F6NiZr (space group Fm-3m, #225) (under biaxial strain of +1.5% in the (001) plane) was studied in PET-OMat-S (machine-learned potential), where its frequency of the lowest Γ-point optical mode (negative values denote imaginary frequencies) equals 42.68 1/cm.
Within HSE06, BaPtCd3 (space group I4mm) (on the lattice of BaPtIn3) is found to have a frequency of the lowest Γ-point optical mode (negative values denote imaginary frequencies) of 37.31 1/cm.
Within r²SCAN, GeZr (space group Cmcm, #63) is found to have a frequency of the lowest Γ-point optical mode (negative values denote imaginary frequencies) of 103.2 1/cm.
Within HSE06, CuPSr (space group P63/mmc, #194) (at the lattice parameters of BaCuP) is found to have a frequency of the lowest Γ-point optical mode (negative values denote imaginary frequencies) of 74.80 1/cm.
Within SevenNet-0 (machine-learned potential), MgPdZn2 (space group P4/mmm) is found to have a frequency of the lowest Γ-point optical mode (negative values denote imaginary frequencies) of 101.1 1/cm.
Within r²SCAN, Cd2MgTe4Zn (space group Cm, #8) (under biaxial strain of +1.5% in the (010) plane) is found to have a frequency of the lowest Γ-point optical mode (negative values denote imaginary frequencies) of 32.83 1/cm, a direction-averaged optical dielectric constant of 6.886 and a polarization-averaged long-wavelength refractive index of 2.624.
Rh3Sb (space group Pm-3m, #221) (+2.4% biaxial (001) strain at constant perpendicular cell length) was studied in HISS, where its frequency of the lowest Γ-point optical mode (negative values denote imaginary frequencies) equals 107.0 1/cm.
Cs2F4Nb (space group I4/mmm, #139) was studied in HSE06, where its frequency of the lowest Γ-point optical mode (negative values denote imaginary frequencies) equals 25.36 1/cm.